Calculated properties

With r2SCAN+rVV10, we obtain for double-layer Mn₂NiSe₄ a shear stiffness of 17.5 GPa/nm and a gap between the layers' outermost nuclei of 2.691 Å.
Calculations on ordered CsO₄I₀.₅Br₀.₅ (I-4m2) with HSE06 yield a density of 3.761 g/cm³, a mean distance to the nearest neighbour of 1.937 Å, a lattice constant a of 5.977 Å, a lattice constant c of 14.85 Å, a mean distance from Br to its 4 nearest neighbours of 1.616 Å and a mean distance from I to its 4 nearest neighbours of 1.759 Å.
With r2SCAN with HSE06 band edges, we obtain for a Mg-for-Ga substitution in ordered CuGa₀.₅Al₀.₅O₂ (P-3m1) (in the growth that favours it most) (remark: further charges may be stable) a formation energy with Fermi level at valence band top (charge -1) of 1.32 eV.
With r2SCAN, we obtain for the (11-20) facet of ZnNiPdBa (R3m) (6.5 Å film) a density of states within about 0.2 eV of the Fermi level of 0.611 states/eV per atom.
With r2SCAN+rVV10, we obtain for the Im-3m Fe(111)/R-3m CdCl₂(0001) interface (remark: this method failed a lab check: work of separation) a work of separation of 0.574 J/m².
Calculations on a-Ge₀.₄₃Se₀.₃₃Si₀.₂₄ with r2SCAN+rVV10 (remark: a learned potential made the glass) yield a density of 4.317 g/cm³, a Young's modulus of 55.666 GPa, a mean coordination of 3.340, a mean bond length of 2.423 Å and a formation energy of -0.046 eV/atom.
Calculations on bismuth oxytelluride (Bi₂O₂Te) (I4/mmm) with r2SCAN yield a rms displacement at 298 K (Bi, c) of 0.100 Å, a rms displacement at 298 K (Bi, perpendicular to c) of 0.109 Å, a rms displacement at 298 K (O, c) of 0.096 Å, a rms displacement at 298 K (O, perpendicular to c) of 0.087 Å, a rms displacement at 298 K (Te, c) of 0.131 Å and a rms displacement at 298 K (Te, perpendicular to c) of 0.106 Å.
With r2SCAN, we obtain for Ru2TiAl (P4/mmm) an elastic constant (C11) of 402 GPa, an elastic constant (C12) of 130 GPa, an elastic constant (C13) of 144 GPa, an elastic constant (C33) of 394 GPa, an elastic constant (C44) of 78.6 GPa and an elastic constant (C66) of 116 GPa.
Calculations on Pt₈LaSr₃ (R3m) with r2SCAN yield a states at the Fermi level per eV per atom of its element (Sr 4d) of 0.48, a states at the Fermi level per eV per atom of its element (La 5d) of 0.97, a states at the Fermi level per eV per atom of its element (La 4f) of 0.089 and a states at the Fermi level per eV per atom of its element (Pt 5d) of 0.64.
Calculations on Mg5RhAu6 (Immm) with r2SCAN yield a mean interband ε2 from 800 to 2500 nm of 48.
With OFR2, we obtain for AuHf (P4/nmm) a volume of 18.9 Å³/atom.
Calculations on ZnCuFe₂ (Cmm2) with r2SCAN yield a log moment slope with log volume of 0.50 and a hydrostatic bulk modulus of 148 GPa.